Calculated properties

crystal & symmetry & case & functional & result \\
\hline
Sr₂ScTaO₆ & P4/mmm & - & LAK & cell volume per atom 13.6 Å³ per atom \\
Mg₂ZrIr₃ & Cmmm & - & r2SCAN & product of resistivity and electron mean free path along the least favourable axis 14.9 ×10⁻¹⁶ Ω m² \\
SnO & Pmn2₁ & interstitial H (Hᵢ), in the growth that favours it most & r2SCAN+rVV10 with HSE06 band edges & formation energy for E_F in the middle of the band gap 1.17 eV \\
ordered RbAsSe₁.₅S₀.₅ & P1 & - & r2SCAN+rVV10 & electric field gradient (EFG) V_zz at sulfur nuclei 16.4 ×10²¹ V/m²; electric field gradient asymmetry η at the sulfur nucleus 0.14; S quadrupolar coupling constant C_Q (absolute value) 27.6 MHz; highest-frequency S NQR line 13.8 MHz \\
Ca₂MoInN & P4/mmm & - & PBEsol+DMFT & maximum PM-phase persistent d-shell moment 1.323 μB; largest instantaneous d-shell moment m_inst 2.189 μB; quasiparticle mass enhancement 1/Z 2.644 \\
RaAm(PO₄)₂ & C2/c & - & r2SCAN & electric field gradient (EFG) V_zz at radium nuclei -19.6 ×10²¹ V/m²; electric field gradient asymmetry η at the radium nucleus 0.63; electric field gradient (EFG) V_zz at phosphorus nuclei -0.95 ×10²¹ V/m²; electric field gradient asymmetry η at the phosphorus nucleus 0.49 \\
TlMnRuO₆ & P312 & - & r2SCAN + spin-orbit coupling & oxygen orbital moment m_orb for the [0 0.12 1] spin direction 0.003 μB \\
Cu₂Hg₃BeAl₂Te₈ & P-4 & interstitial H (Hᵢ) & the study of a defect (r2SCAN+rVV10, against HSE06's band edges) & ΔE_f of the defect at midgap under optimal growth conditions for its formation 1.67 eV \\